DFT results

RbTeO3 [I4mm], (110) surface | r²SCAN | γ_surf 0.35 J/m²
MgRuGe2 [Cmcm] | r²SCAN | cell volume per atom 15.9 Å3/atom
PS2 [C2/m] | rev-vdW-DF2 | hole effective mass mh* harmonically averaged over directions 0.338 m0
Lu4Zr3O12 [P1] | r²SCAN | me* at 14° from a 3.1 m0 | effective electron mass at 25° to the ab-plane normal 5.1 m0 | electron effective mass at 34° from the b axis 6.2 m0
platinum sesquisulfide [R-3m] | r2SCAN+rVV10 | imaginary part of the dielectric constant due to interband transitions at 3 eV 14 | imaginary part of the dielectric constant due to interband transitions at 5 eV 4.7
BaPt [P6_3/mmc] | GGA-PBEsol | density 9.44 g/cc | energy relative to competing phases -34 meV per atom | total DOS at the Fermi energy 0.24 per eV per atom
tumchaite (Na2ZrSi4O11·2H2O) | r²SCAN | average volume of sodium atoms by Bader partitioning 8.6 Å3 | average volume of zirconium atoms by Bader partitioning 9.9 Å3 | average volume of hydrogen atoms by Bader partitioning 2.0 Å3 | average volume of silicon atoms by Bader partitioning 2.8 Å3 | average volume of oxygen atoms by Bader partitioning 17.4 Å3
Tm3Al2 [P4_2/mnm], (1 0 0)-oriented surface, outermost layer half a plane of Tm, subsurface 2 Al | r²SCAN | γ_surf 1.29 J/m²